Q: What does r²SCAN+U+rVV10 give for N2O7V [#14]?
A: The cell volume is 526.8 Å³ and the number of formula units Z is 4.

Q: What does PET-OMat-S (machine-learned potential) give for AsCrIr5 [#123]?
A: The unit cell volume (Z = 1) is 105.2 Å³.

Q: What does r2SCAN give for Ra4SrZr5O15 [R-3m]?
A: The cell volume (hexagonal axes) is 1132 Å³, the number of formula units Z is 3 and the volume per atom is 15.10 Å³.

Q: What does HSE06 give for AsBi2In4P [#82]?
A: The unit cell volume is 513.1 Å³ and the number of atoms in the cell is 16.

Q: What does BEEF-vdW give for AgBr3 [#166]?
A: The unit-cell volume (hexagonal axes, 12 atoms) is 407.1 Å³.

Task: estimate the PBEsol result for BiGa2AlN4 [Ama2] (remark: doubtful: it relaxed to a cell whose proportions differ from the given one's by over 8%).
Answer: cell volume V (32 atoms) 416.8 Å³ and volume per atom 13.02 Å³

Q: What does r2SCAN give for Be4Cu3Pt [#229]?
A: The cell volume is 162.2 Å³, the number of formula units Z is 2 and the volume per atom is 10.14 Å³.

Task: estimate the PBE result for TiF2 (titanium(II) fluoride) [#225].
Answer: cell volume (Z = 4) 139.7 Å³

Q: What does PET-OMat-S (machine-learned potential) give for BaTiO3 (barium titanium oxide) [#38]?
A: The conventional cell volume is 135.8 Å³ and the number of atoms in the cell is 10.

Q: What does r²SCAN+rVV10 give for Cs2PoO3 [P321]?
A: The volume of the unit cell (12 atoms) is 311.0 Å³.

Task: estimate the LDA result for Hf4Nb3 [#44].
Answer: cell volume 267.7 Å³ and number of atoms in the cell 14

Q: What does PBEsol give for Ge12Pb3Sn [#6]?
A: The volume of the conventional unit cell (16 atoms) is 426.0 Å³.

Task: estimate the r2SCAN result for AuMgY4 [#216].
Answer: conventional cell volume (Z = 16) 2756 Å³

Task: estimate the revPBE result for ZnSiN2 [R3m].
Answer: unit cell volume (hexagonal axes) 131.9 Å³, number of formula units Z 3 and volume per atom 10.99 Å³

Q: What does r2SCAN give for Ga2ScAlO6 [R3]?
A: The cell volume V (hexagonal axes, 30 atoms) is 297.5 Å³.

Task: estimate the PBEsol result for GePd2Si [#26].
Answer: cell volume 122.9 Å³, number of atoms in the cell 8 and volume per atom 15.37 Å³